Calculated properties

## rhombohedral Ge1 S1 (space group R3m), (11-20) facet, film 3.8 angstroms in thickness
DFT (PBEsol) results
surface energy σ: 0.23 J/m2

## cubic CsPbCl3 (space group Pm-3m)
DD-r2SCANH with spin-orbit coupling results
theoretical bandgap: 2.34 eV

## trigonal As1 Ba1 Cd1 I1 (space group P-3m1)
r2SCAN+rVV10 results
ρ: 5.37 g/cm³
formation energy ΔE_cp relative to the most competing phases: 72 meV/atom
cohesive energy per atom: 3.23 eV per atom

## B2NP (space group P3m1)
DFT (PBEsol) results
formation energy from the elements: -0.34 eV per atom

## alpha-CsCl
PBE0@PBE results
theoretical bandgap: 7.43 eV
experiment: band gap = 8.3 eV (CsCl type, mostly low-temperature values)

## monoclinic Gd9 N5 O6 (space group P2/m)
DFT (PBE) results
theoretical minimum vertical gap between the valence and conduction bands: 0.86 eV

## cubic Mg3Ag8In5 intermetallic (space group Pm-3m), treated as non-magnetic
DFT (r2SCAN) results
bulk modulus K: 77 GPa

## TiC on 2.5 nm HfO2 and 0.7 nm SiO2, oxygen plane with 3 vacant, contact plane with 4 vacant, second plane with 3 N and 1 O
drift-diffusion with the PBEsol/HSE06 barrier results
threshold voltage: -0.207 V

## Sr2Cu3O5 (space group Cmmm)
vdW-DF-cx results
ρ: 5.68 g/cm³
formation energy ΔE_cp relative to the most competing phases: 16 meV/atom
density of states at the Fermi level: 0.37 per eV per atom

## TiFeCo4Si2 (space group I41/amd)
DFT (r2SCAN) results
theoretical bandgap: 0.00 eV

## anatase-type ZrO2
DFT (PBEsol) results
ρ: 4.796 g/cm³
mean nearest-neighbour distance: 2.067 angstrom
lattice parameter along the a axis: 4.001 angstrom
lattice parameter c: 10.66 angstrom
Zr-site bond length averaged over the 6 nearest neighbours: 2.093 angstrom
experiment: ZrO2 (phase not stated): density = 6.1 g/cm³ (structural zirconia ceramic)

## monoclinic strontium bismuth fluoride SrBiF5 (space group C2/c)
DFT (PBE) results
volume per atom: 15.1 A^3/atom